Calculated properties

crystal; symmetry; functional; result
trigonal PbTiAs2O8; P-3; HSE06+BSE; "lowest direct exciton binding energy 0.711 eV; optical gap (lowest bright exciton) 3.674 eV; strong-absorption onset (α = 10 μm⁻¹) 3.647 eV; optical reflectivity at a wavelength of 589 nm 14.68 %; n(589 nm) 2.242"
Ba2Au3SnGe4; P-4m2; r2SCAN; worst-axis resistivity scaling figure of merit ρ0 × λ 63.8 ×10⁻¹⁶ Ω m²